Simulation summary

compound & functional & remark & result \\
\hline
brownmillerite Ba₂In₂O₅(100)/cubic GaSb(100) heterojunction & r²SCAN+rVV10 with HSE06 band edges & - & valence band lineup (film measured from the substrate) -1.40 eV; conduction band lineup (film measured from the substrate) 0.169 eV \\
orthorhombic InS(010)/monoclinic Ba₃P₁₄(101̄) heterojunction & r²SCAN+rVV10 with HSE06 band edges & - & valence band lineup (film measured from the substrate) -0.43 eV; conduction band lineup (film measured from the substrate) -0.98 eV \\
P63/mmc MoTe2(0001) on P63mc InN(0001)A & r²SCAN+rVV10 with HSE06 band edges & - & valence band lineup (film measured from the substrate) 0.94 eV; conduction band lineup (film measured from the substrate) 1.47 eV \\
monoclinic SrSiO₃(101̄)/cubic GeTe(111) heterojunction & r²SCAN+rVV10 with HSE06 band edges & - & valence band lineup (film measured from the substrate) -4.34 eV; conduction band lineup (film measured from the substrate) 1.84 eV \\
Pm-3m Ca3SnO(100) on Cmcm SnSe(010) & r²SCAN+rVV10 with HSE06 band edges & - & valence band lineup (film measured from the substrate) 1.35 eV; conduction band lineup (film measured from the substrate) 1.10 eV \\
cubic CaF₂(111)/X₁-La₂SiO₅(010) heterojunction & r²SCAN+rVV10 with HSE06 band edges & - & valence band lineup (film measured from the substrate) -2.98 eV; conduction band lineup (film measured from the substrate) 0.27 eV \\
cubic CaS(100)/antifluorite K₂Te(110) heterojunction & r²SCAN+rVV10 with HSE06 band edges & - & valence band lineup (film measured from the substrate) -0.523 eV; conduction band lineup (film measured from the substrate) 0.0915 eV \\
P4/nmm BaHCl(001) on Fm-3m KCl(100) & r²SCAN+rVV10 with HSE06 band edges & - & valence band lineup (film measured from the substrate) 2.36 eV; conduction band lineup (film measured from the substrate) 0.200 eV \\
tetragonal PrOCl(001)/cubic InSb(100) heterojunction & r²SCAN+rVV10 with HSE06 band edges & 4f levels left out & valence band lineup (film measured from the substrate) -3.96 eV; conduction band lineup (film measured from the substrate) 1.84 eV \\
rhombohedral Ga₂O₃(011̄2)/β-TeO₃(011̄2) heterojunction, coincidence cell 2 & r²SCAN+rVV10 with HSE06 band edges & - & valence band lineup (film measured from the substrate) 0.856 eV; conduction band lineup (film measured from the substrate) 2.34 eV \\
orthorhombic CaBr₂(010)/antifluorite K₂S(111) heterojunction & r²SCAN+rVV10 with HSE06 band edges & - & valence band lineup (film measured from the substrate) -3.85 eV; conduction band lineup (film measured from the substrate) -1.32 eV \\
tetragonal CdSnP₂(101)/tetragonal CuInSe₂(101) heterojunction, coincidence cell 2 & r²SCAN+rVV10 & this method missed its lab check & valence band lineup (film measured from the substrate) -0.03 eV; conduction band lineup (film measured from the substrate) 0.79 eV \\
hexagonal InGaO₃(0001)/InSe(0001) (P6₃/mmc) heterojunction & r²SCAN+rVV10 with HSE06 band edges & - & valence band lineup (film measured from the substrate) -1.30 eV; conduction band lineup (film measured from the substrate) 0.872 eV \\
InSe(0001) (P6₃/mmc)/cubic GaAs(111)A heterojunction, coincidence cell 2 & r²SCAN+rVV10 with HSE06 band edges & - & valence band lineup (film measured from the substrate) -1.35 eV; conduction band lineup (film measured from the substrate) -1.53 eV \\
Fd-3m Mg2GeO4(110) on Amm2 BaTiO3(010) & r²SCAN+rVV10 with HSE06 band edges & - & valence band lineup (film measured from the substrate) -0.41 eV; conduction band lineup (film measured from the substrate) 1.32 eV \\
F-43m GaAs(110) on Cc Cu2GeSe3(010) & r²SCAN+rVV10 with HSE06 band edges & - & valence band lineup (film measured from the substrate) -0.203 eV; conduction band lineup (film measured from the substrate) 0.620 eV \\
cubic AlAs(100)/tetragonal Cu₂CdGeSe₄(001) heterojunction & r²SCAN+rVV10 with HSE06 band edges & - & valence band lineup (film measured from the substrate) 0.63 eV; conduction band lineup (film measured from the substrate) 1.78 eV \\
cubic PrN(100)/cubic RbH(100) heterojunction & r²SCAN+rVV10 with HSE06 band edges & 4f levels left out & valence band lineup (film measured from the substrate) 2.04 eV; conduction band lineup (film measured from the substrate) -1.44 eV \\
tetragonal InGaP₂(100) [zincblende (110)]/cubic SiGe(110) heterojunction & r²SCAN+rVV10 with HSE06 band edges & not checked against measurements & valence band lineup (film measured from the substrate) -0.65 eV; conduction band lineup (film measured from the substrate) 0.13 eV \\
cubic CdSe(100)/tetragonal InGaSb₂(001) [zincblende (100)] heterojunction, coincidence cell 4 & r²SCAN+rVV10 with dielectric-dependent hybrid r²SCAN band edges & not checked against measurements & valence band lineup (film measured from the substrate) -1.39 eV; conduction band lineup (film measured from the substrate) 0.31 eV \\
hexagonal SrCuAs(0001)/corundum-type Mg₄Nb₂O₉(0001) heterojunction & r²SCAN+rVV10 with HSE06 band edges & - & valence band lineup (film measured from the substrate) 5.13 eV; conduction band lineup (film measured from the substrate) 0.412 eV \\
F-43m BAs(110) on Fd-3m Si(110), fit 2 & r²SCAN+rVV10 with HSE06 band edges & - & valence band lineup (film measured from the substrate) 0.636 eV; conduction band lineup (film measured from the substrate) 1.27 eV \\
F-43m AlAs(110) on Pmc21 ScAlN2(010) [wurtzite (10-10)], fit 2 & r²SCAN+rVV10 with HSE06 band edges & - & valence band lineup (film measured from the substrate) 1.57 eV; conduction band lineup (film measured from the substrate) -0.662 eV \\
P63mc BeO(11-20) on I-42d SiO2(101) & r²SCAN+rVV10 with HSE06 band edges & - & valence band lineup (film measured from the substrate) 0.03 eV; conduction band lineup (film measured from the substrate) 1.80 eV \\
orthorhombic YF₃(101)/tetragonal BaTe₃(100) heterojunction & r²SCAN+rVV10 with HSE06 band edges & - & valence band lineup (film measured from the substrate) -6.45 eV; conduction band lineup (film measured from the substrate) 2.48 eV \\
F-43m ZnS(110) on I-42d CuGaS2(110) & r²SCAN+rVV10 with dielectric-dependent hybrid r²SCAN band edges & - & valence band lineup (film measured from the substrate) -1.24 eV \\
trigonal La₂O₂S(0001)/cubic K₂SiF₆(111) heterojunction & r²SCAN+rVV10 with HSE06 band edges & - & valence band lineup (film measured from the substrate) 4.83 eV; conduction band lineup (film measured from the substrate) -1.29 eV \\
β-K₂SO₄(100)/tetragonal SnO₂(101) heterojunction & r²SCAN+rVV10 with HSE06 band edges & - & valence band lineup (film measured from the substrate) 1.43 eV; conduction band lineup (film measured from the substrate) 6.16 eV \\
cubic FeSi(110)/cation-ordered rock-salt Li₃NbO₄(110) heterojunction & r²SCAN+rVV10 with HSE06 band edges & - & valence band lineup (film measured from the substrate) 3.51 eV; conduction band lineup (film measured from the substrate) -0.52 eV \\
chalcopyrite ZnSnSb₂(110)/cubic InSb(110) heterojunction & r²SCAN+rVV10 with HSE06 band edges & not checked against measurements & valence band lineup (film measured from the substrate) 0.06 eV; conduction band lineup (film measured from the substrate) 0.34 eV \\
P4/nmm BiOI(001) on P4/nmm LaSF(001) & r²SCAN+rVV10 with HSE06 band edges & - & valence band lineup (film measured from the substrate) -0.557 eV; conduction band lineup (film measured from the substrate) -0.899 eV \\
R-3 Zn2SiO4(11-20) on R-3 MgTiO3(10-14) & r²SCAN+rVV10 with HSE06 band edges & - & valence band lineup (film measured from the substrate) 0.16 eV; conduction band lineup (film measured from the substrate) -0.26 eV \\